Calculations on orthorhombic Ge1 Pd1 Se1 [Pca21, no. 29] with r2SCAN meta-GGA yield an interband transition threshold of 0.43 eV, a total solar absorptance of an opaque surface of 47 %, a fraction of daylight transmitted by a 10-nm-thick film of 15 %, a width of the hyperbolic frequency range of 0.00 eV and an avg. Im ε_inter for λ from 800 to 2500 nm of 15. With r2SCAN meta-GGA, we obtain for monoclinic Au1 Se2 [P21/m, no. 11] an interband transition threshold of 0.63 eV, a total solar absorptance of an opaque surface of 54 %, a fraction of daylight transmitted by a 10-nm-thick film of 22 %, a width of the hyperbolic frequency range of 0.00 eV and an avg. Im ε_inter for λ from 800 to 2500 nm of 9.7. With r2SCAN+rVV10, we obtain for rhombohedral Se1 Sn2 Te1 [R3m, no. 160] an interband transition threshold of 0.84 eV, a total solar absorptance of an opaque surface of 53 %, a fraction of daylight transmitted by a 10-nm-thick film of 18 %, a width of the hyperbolic frequency range of 0.00 eV and an avg. Im ε_inter for λ from 800 to 2500 nm of 7.1. Calculations on orthorhombic Mg4 Si4 Sr3 [Immm, no. 71] with r2SCAN meta-GGA yield an interband transition threshold of 0.68 eV, a total solar absorptance of an opaque surface of 53 %, a fraction of daylight transmitted by a 10-nm-thick film of 16 %, a width of the hyperbolic frequency range of 0.12 eV and an avg. Im ε_inter for λ from 800 to 2500 nm of 2.3. With r2SCAN+rVV10, we obtain for WMoTeSe2S [P3m1] an interband transition threshold of 1.11 eV, a total solar absorptance of an opaque surface of 60 %, a fraction of daylight transmitted by a 10-nm-thick film of 29 %, a width of the hyperbolic frequency range of 0.00 eV and an avg. Im ε_inter for λ from 800 to 2500 nm of 1.2.